Simulation summary

Q: What does DFT-r2SCAN give for Ni2Si on a H-terminated diamond (110) substrate?
A: The interface energy E_int is 1.16 J m⁻².

Task: estimate the DFT-r2SCAN result for CoSi2 on AlP(110).
Answer: interface energy E_int 1.51 J m⁻²

Q: What does DFT-r2SCAN give for LaRu2 on an InGaP2 (110) substrate?
A: The interface energy E_int is -1.66 J m⁻².

Q: What does DFT-r2SCAN give for Y5Ge3 on an O-terminated diamond (110) substrate?
A: The interface energy E_int is -4.49 J m⁻².

Q: What does DFT-r2SCAN give for Ta2Si on a ZnO (0001) substrate?
A: The interface energy E_int is -1.08 J m⁻².

Q: What does DFT-r2SCAN give for TiRh3 on a ZnO (0001) substrate?
A: The interface energy E_int is -1.15 J m⁻².

Q: What does DFT-r2SCAN give for VRh3 on a BP (001) substrate?
A: The interface energy E_int is 1.19 J m⁻².

Task: estimate the DFT-r2SCAN result for TaNi2Ga on O-terminated diamond(001).
Answer: interface energy E_int -1.63 J m⁻²

Task: estimate the DFT-r2SCAN result for Y on a ZnSe (001) substrate.
Answer: interface energy E_int -3.67 J m⁻²

Q: What does DFT-r2SCAN give for HfSi on an O-terminated diamond (111) substrate?
A: The interface energy E_int is -4.64 J m⁻².

Q: What does DFT-r2SCAN give for YPt3 on 4H-SiC(0001)?
A: The interface energy E_int is 1.22 J m⁻².

Task: estimate the DFT-r2SCAN result for BaGe on a β-Ga2O3 (001) substrate.
Answer: interface energy E_int -1.97 J m⁻²

Task: estimate the DFT-r2SCAN result for ZrGa2 on InP(001).
Answer: interface energy E_int 0.45 J m⁻²

Q: What does DFT-r2SCAN give for Mo3Si on a Si (001) substrate, with segregated Sn?
A: The interface energy E_int is 1.48 J m⁻².

Q: What does DFT-r2SCAN give for VAu2 on an AlN (0001) substrate?
A: The interface energy E_int is 1.42 J m⁻².

Q: What does DFT-r2SCAN give for Nb3Ga on a Ge (111) substrate?
A: The interface energy E_int is 0.45 J m⁻².